First-principles data

Calculations on Ba4MnGa2S6F4 (space group Cmce) with r2SCAN meta-GGA yield a Curie–Weiss temperature of -12 K.
Calculations on NiAlCr4S8 (space group F-43m) with r2SCAN meta-GGA yield a Curie–Weiss temperature of -86 K.
Calculations on LaFeO4 (space group I41/amd) with r²SCAN+U yield a Curie–Weiss temperature of 63 K.
Calculations on C12H12MnN10O2 (space group P21/c) with r²SCAN+rVV10 yield a Curie–Weiss temperature of -1.1 K.
Calculations on Ac2MgCoO6 (space group Fm-3m) with r²SCAN+U yield a Curie–Weiss temperature of -8.5 K.
Calculations on K2AgCaF6 (space group P4/mmm) with r2SCAN meta-GGA yield a Curie–Weiss temperature of 292 K.
Calculations on LaMnC (space group P4/nmm) with r2SCAN meta-GGA yield a Curie–Weiss temperature of 750 K.
With r2SCAN meta-GGA, we obtain for MoCr2Si (space group P42/mmc) (remark: With all its spins parallel, the crystal lies 73 meV per spin above this order in r2SCAN, which is far less than in the model. So its spins don't follow the model, and none of these values can be relied on) a Curie–Weiss temperature of -2180 K.